Calculated properties

1. C10H14FeN4O12 (space group #2): rVV10 conventional cell volume 365.8 Å³, number of atoms in the cell 41
2. Ca2BaPAs (space group #99): SevenNet-l3i5 (machine-learned potential) conventional cell volume (5 atoms) 186.2 Å³, volume per atom 37.23 Å³
3. SrMg2InGe (space group I4mm): PET-OMat-S (machine-learned potential) conventional cell volume (Z = 2) 261.1 Å³
4. PuInMgCl6 (space group #163): r²SCAN+U conventional cell volume 557.8 Å³, number of atoms in the cell 18